Calculations on Nb1 S7 Te1 W3 (P3m1) with BEEF-vdW yield a D(E) averaged from about 0.4 eV below to about 0.4 eV above EF of 0.231 states/eV per atom. With r²SCAN+U, we obtain for F5 Na2 Ni1 (C2/c) a Na phonon band center of 201 cm⁻¹, a Ni phonon band center of 324 cm⁻¹ and a F phonon band center of 300 cm⁻¹.